DFT results

| Crystal | Symmetry | Functional | Hole mass within layers [m_e] | Hole density of states mass [m_e] | Effective density of valence states at 300 K [per cm³] | Distance to the next valence band of its spin [eV] | Distance to the valence top of the other spin [eV] |
|---|---|---|---|---|---|---|---|
| C10H12CuN2O8S2 | P21/c | r2SCAN+rVV10 | 6.6 | 6.5 | 4.2e+20 | 0.00 | 0.07 |
| PbNpBr₆ | C2/m | r2SCAN+rVV10 | 1.2 | 2.8 | 1.1e+20 | 0.07 | 0.37 |
| GdScBr₆ | C2 | r2SCAN+rVV10 | 4.1 | 1.8 | 5.9e+19 | 0.09 | 0.09 |
| C₃₀H₂₈CuN₈O₆S₂ | P1̄ | r2SCAN+rVV10 | 6.6 | 6.4 | 4.1e+20 | 0.18 | 0.12 |